[r2SCAN+rVV10] LiBa2GaSe4 [P21/m]: electron occupation of the 5p subshell per barium atom = 6.0, occupied Ba 5p band center relative to the valence band maximum = -12.51 eV, electron occupation of the 4s subshell per gallium atom = 1.0, occupied Ga 4s band center relative to the valence band maximum = -7.29 eV, electron occupation of the 4p subshell per gallium atom = 1.8, electron occupation of the 4p subshell per selenium atom = 5.1
[r2SCAN] hexagonal Au1 Pd1 Rh1 Zn3 Zr3 [P6̄]: C11 = 216 GPa, C12 = 111 GPa, C13 = 116 GPa, C33 = 163 GPa, C44 = 61.1 GPa
[r2SCAN] orthorhombic Ho2 Pt1 [Pnma]: N(E_F) = 0.86 per eV per atom
[r2SCAN] cubic Au4 Ba3 In4 [I4̄3m]: wavelength of the dip in R(λ) = 650 nm, R at the reflectance dip = 46 %
[r2SCAN] tetragonal Pd9 W1 Zn2 [P4/mmm]: principal component of the electric field gradient at the tungsten site = 1.93 ×10²¹ V/m², asymmetry parameter of the electric field gradient at W = 0.00, principal component of the electric field gradient at the zinc site = 0.43 ×10²¹ V/m², asymmetry parameter of the electric field gradient at Zn = 0.00, magnitude of the Zn quadrupole coupling constant = 1.27 MHz, highest ν_NQR(Zn) = 0.381 MHz
[r2SCAN] rhombohedral Mg1 S1 [R3m], 300 K: lattice thermal conductivity κ_L = 32 W/(m K), isotopically pure lattice thermal conductivity = 34 W/(m K), lattice contribution to the thermal conductivity with 100 nm grains = 17 W/(m K), lattice thermal diffusivity α_L = 20 mm²/s, constant-volume volumetric heat capacity ρc_v = 1.60 MJ/(m³ K), specific-heat-weighted anharmonic phonon linewidth in percent of frequency = 0.63
[r2SCAN+rVV10] rhombohedral Np1 Rb3 S8 Sc3 [R3̄m]: magnitude of the Sc quadrupole coupling constant = 2.44 MHz, highest ν_NQR(Sc) = 0.475 MHz
[r2SCAN+rVV10] rhombohedral Np3 Rb3 S8 Ti1 [R3̄m]: cohesive energy = 4.93 eV atom⁻¹, ρ_calc = 4.95 g/cm^3, formation energy with SOC = -1.789 eV atom⁻¹
[r2SCAN] monoclinic Ca1 La1 N4 [C2]: E_form = -0.82 eV atom⁻¹
[r2SCAN] AlTa4Se8 [F-43m]: L* value = 64, CIE a* = -1, CIELAB b* = 6, C*_ab = 6
[r2SCAN] diamond cubic Si, substitutional Se dopant next to a substitutional As dopant: pair binding energy for As(Si)⁺ + Se(Si)⁰ → (As(Si)-Se(Si))⁺ (positive if bound) = 0.60 eV
[MS0] La3Cd2 [I4/mmm]: E_form = -0.30 eV atom⁻¹
[r2SCAN+rVV10] orthorhombic Cd4 Mn1 Se2 Te3 [Imm2] (remark: not the ground state; doubtful: it includes the strain energy of another functional's geometry): E_form = -0.59 eV atom⁻¹
[PBEsol] tetragonal K1 O6 Sr1 Zr2 [P4/mmm]: E_form = -2.91 eV atom⁻¹
[r2SCAN] tetragonal Pt1 Ru1 Ta2 [P4/mmm]: Ta 5d partial density of states at the Fermi level per eV per Ta atom = 0.87, Ru 4d partial density of states at the Fermi level per eV per Ru atom = 0.54, Pt 5d partial density of states at the Fermi level per eV per Pt atom = 0.23
[r2SCAN+rVV10] trigonal ordered HgTe₀.₂S₀.₈ [P3m1]: density of states at the Fermi energy including spin-orbit interaction = 0.05 per eV per atom